Zr3In2Ga (P4/mmm, no. 123)
functional: HSEsol
unit-cell volume: 121.1 Å³
number of atoms in the cell: 6
volume per atom: 20.18 Å³

Mn5Al2Si3 (Pmmm)
functional: r²SCAN
unit-cell volume: 126.8 Å³
number of atoms in the cell: 10

HCdOCl (P63mc, no. 186)
functional: SCAN
unit-cell volume (8 atoms): 119.5 Å³
volume per atom: 14.94 Å³

MnPt6Zn (P4/mmm, no. 123)
functional: r²SCAN
cell volume (Z = 1): 118.7 Å³

LiRhPtGa (F-43m, no. 216)
functional: r²SCAN
unit cell volume (Z = 4): 208.5 Å³
volume per atom: 13.03 Å³

Ga3Al2N4As (Cm, no. 8)
functional: SevenNet-l3i5 (machine-learned potential)
unit-cell volume (Z = 2): 260.0 Å³

YGaAl2N4 (P-42m, no. 111)
functional: GGA-PBEsol
cell volume V (8 atoms): 99.02 Å³

ZrPd8 (I4/mmm)
functional: GGA-PBEsol
unit cell volume (Z = 2): 270.7 Å³

half-Heusler HfCoBi
functional: WC
unit cell volume (Z = 4): 230.7 Å³

PbSrF2I2 (R-3m, no. 166)
functional: PBE+D3
unit cell volume (hexagonal axes, 18 atoms): 541.7 Å³
volume per atom: 30.10 Å³

ordered Na0.5K0.5H (R3m, no. 160)
functional: GGA-PBEsol
cell volume V (hexagonal axes): 214.5 Å³
number of atoms in the cell: 12

CsMgFeSe3 (Cmcm, no. 63)
functional: r2SCAN+rVV10
volume of the unit cell (24 atoms): 666.5 Å³
volume per atom: 27.77 Å³

KRuF6 (R-3m, no. 166)
functional: MACE-MPA-0 (machine-learned potential)
conventional cell volume (hexagonal axes): 416.6 Å³
number of formula units Z: 3

BPS4 (I-4, no. 82)
functional: MACE-MPA-0 (machine-learned potential)
volume of the unit cell (Z = 2): 233.8 Å³

ReAl12 (Im-3, no. 204)
functional: r²SCAN
cell volume V: 417.8 Å³
number of atoms in the cell: 26
volume per atom: 16.07 Å³

WSeTe (P3m1, no. 156)
functional: rev-vdW-DF2
unit-cell volume: 276.9 Å³
number of atoms in the cell: 12

MgBeTe2 (Pna21, no. 33)
functional: r2SCAN+rVV10
unit cell volume: 439.7 Å³
number of atoms in the cell: 16

Rb2TeBr6 (Fm-3m, no. 225)
functional: LDA
unit cell volume: 1132 Å³
number of formula units Z: 4

CdZnS2 (P-4m2)
functional: Stillinger-Weber (force field)
volume of the conventional unit cell: 88.62 Å³
number of formula units Z: 1
volume per atom: 22.16 Å³

Bi2Cu4Sc3O6 (P-3m1, no. 164)
functional: r²SCAN
unit cell volume (15 atoms): 230.5 Å³

LaLuO3 (Pnma, no. 62)
functional: SevenNet-0 (machine-learned potential)
conventional cell volume (Z = 4): 294.2 Å³

NiCu4Be4Tl (P4/nmm, no. 129)
functional: r²SCAN
volume of the unit cell: 236.4 Å³
number of formula units Z: 2

Cs4CuAuAs2 (C2/m, no. 12)
functional: r²SCAN
unit cell volume (16 atoms): 575.2 Å³

Ba4Tl3InBi2As2 (Cm)
functional: MACE-MPA-0+D3(BJ) (machine-learned potential)
cell volume V (Z = 2): 864.9 Å³
volume per atom: 36.04 Å³

α-GeSe
functional: optB86b-vdW
volume of the conventional unit cell (8 atoms): 189.3 Å³

AlGa3N4 (Amm2)
functional: HSE06
unit cell volume: 185.9 Å³
number of formula units Z: 2
volume per atom: 11.62 Å³

Heusler NbNi2Sn
functional: optB86b-vdW
volume of the unit cell (16 atoms): 234.7 Å³

Sc4Ru7Ge2As4 (Fmm2, no. 42)
functional: r²SCAN
unit cell volume: 1064 Å³
number of formula units Z: 4

LaSeBr (P4/nmm)
functional: r2SCAN+D3(BJ)
unit cell volume: 163.9 Å³
number of formula units Z: 2
volume per atom: 27.32 Å³

In3N2P (P3m1)
functional: GGA-PBEsol
volume of the unit cell: 110.6 Å³
number of atoms in the cell: 6

CsLaSe2O8 (P-3m1)
functional: r²SCAN
conventional cell volume (12 atoms): 260.1 Å³

Ca2LaPTe2 (P-3m1, no. 164)
functional: r2SCAN+rVV10
unit cell volume: 365.5 Å³
number of formula units Z: 2